Computed values

crystal  symmetry  system  theory  remark  result
tetragonal AgCaTeF  P4/nmm  -  DFT-r2SCAN  -  splitting of the top two valence bands 0.00 eV
orthorhombic SnAl$_2$O$_4$F$_2$  Pnma  -  DFT-r2SCAN  -  EFG tensor eigenvalue V$_{zz}$ for Al -1.84 ×10²¹ V/m²; aluminum electric field gradient (EFG) asymmetry parameter 0.19; modulus of the aluminum nuclear quadrupole coupling e²Qq/h 6.54 MHz; Al NQR frequency ν$_{NQR}$ (highest line) 1.95 MHz; EFG tensor eigenvalue V$_{zz}$ for Sn -6.21 ×10²¹ V/m²; tin electric field gradient (EFG) asymmetry parameter 0.17
monoclinic Y$_4$AsS$_2$  C2/m  -  DFT-r2SCAN  -  EFG tensor eigenvalue V$_{zz}$ for As -5.33 ×10²¹ V/m²; arsenic electric field gradient (EFG) asymmetry parameter 0.87; modulus of the arsenic nuclear quadrupole coupling e²Qq/h 40.1 MHz; As NQR frequency ν$_{NQR}$ (highest line) 22.4 MHz; EFG tensor eigenvalue V$_{zz}$ for S -1.28 ×10²¹ V/m²; sulfur electric field gradient (EFG) asymmetry parameter 0.07
monoclinic Au$_4$AgHf  C2/m  -  DFT-r2SCAN  -  absorption cross section per particle volume (C$_{abs}$/V) for a small sphere immersed in water, 400 to 700 nm 14 μm²/μm³; absorption cross section per particle volume (C$_{abs}$/V) for a small sphere immersed in water, 700 to 1350 nm 8.7 μm²/μm³
tetragonal UCaK$_4$Si$_4$O$_{14}$  P-4n2  -  r²SCAN shifted to the HSE06 gap  -  lowest photon energy with direct absorption coefficient α$_{dir}$ ≥ 1 μm⁻¹ 4.50 eV; calculated blueshift of the absorption onset from the bandgap 0.38 eV; lowest photon energy with direct absorption coefficient α$_{dir}$ ≥ 10 μm⁻¹ 4.86 eV; linear absorption coefficient (direct transitions, 589 nm) 0.00 per μm; ideal solar cell efficiency η (thickness L = 0.5 μm, direct absorption) 0.0 %
ZrGaH  Pnma  -  DFT-r2SCAN  -  EFG tensor eigenvalue V$_{zz}$ for Zr -1.74 ×10²¹ V/m²; zirconium electric field gradient (EFG) asymmetry parameter 0.91; modulus of the zirconium nuclear quadrupole coupling e²Qq/h 7.40 MHz; Zr NQR frequency ν$_{NQR}$ (highest line) 1.99 MHz; EFG tensor eigenvalue V$_{zz}$ for Ga 2.14 ×10²¹ V/m²; gallium electric field gradient (EFG) asymmetry parameter 0.69
monoclinic Au$_2$Cs$_6$OBr$_2$  C2/m  -  r²SCAN+rVV10  -  E above hull 97 meV/atom; cohesive energy (E$_{coh}$) 2.76 eV/atom; density ρ 4.60 g/cm3; E$_{form}$ (SOC) -1.087 eV/atom
Ba4GaGe3  Pmm2  -  DFT-r2SCAN  -  shear modulus G 19.5 GPa; Young's modulus (Y) 48.3 GPa; Poisson's ratio σ 0.24; density ρ 5.15 g/cm3; bulk modulus (K) 30.0 GPa; universal anisotropy index A^U 0.81
YAuCuSi2  I-4m2  -  MS2  -  electronic DOS in a window of about ±0.2 eV centered on the Fermi energy 0.202 states/eV per atom
tetragonal ZnHf$_2$ScN  P4/mmm  -  DFT-r2SCAN  -  real permittivity ε′ at 633 nm 8.2; imaginary part of the dielectric function at 633 nm 18
P63/mmc Pt2B(0001) on R-3m La2GeI2(0001)  -  -  r²SCAN+rVV10  this method failed a lab check: work of separation  interfacial work of separation 0.50 J m-2
devitrite (Ca$_3$Na$_2$Si$_6$O$_{16}$)  -  Na-site Mg, 2i Wyckoff site with reduced coordinates (0.1, 0.37, 0.02)  r²SCAN with HSE06 band edges  further charges may be stable  (+/-) CTL above the VBM 5.60 eV; (+/-) CTL below the CBM 0.48 eV
orthorhombic Ge$_2$SeTe  Pmn2$_1$  -  GW (G0W0@HSE06)  -  calculated minimum direct energy gap 1.112 eV
monoclinic NpRhLi$_2$O$_6$  P2$_1$/c  -  DFT-r2SCAN  -  magnetic moment at the Rh site 0.52 μ_B; magnetic moment at the Np site -1.06 μ_B
hexagonal CuAgO$_2$  P6$_3$/mmc  neutral H interstitial, supercell size: 32 atoms, reference: pure elements  r²SCAN+rVV10  doubtful: it includes the strain energy of another functional's geometry  E$_f$ -0.30 eV
monoclinic BiY$_6$As$_2$P$_3$  C2/m  -  DFT-r2SCAN  -  ρ × λ (worst axis) 93.3 ×10⁻¹⁶ Ω m²